DFT results

Within r²SCAN, the (001) surface of tetragonal NbRh5P (space group P4/mmm) (remark: on (001), next to Rh) is found to have a dissociative adsorption barrier of gas-phase H2O (r2SCAN) of 0.32 eV, a dissociation barrier of adsorbed H2O (r2SCAN) of 0.63 eV, a transition-state (TS) energy for H2O splitting at the r2SCAN level of 0.32 eV and a r2SCAN dissociative adsorption energy of H2O (adjacent fragments) of -0.34 eV.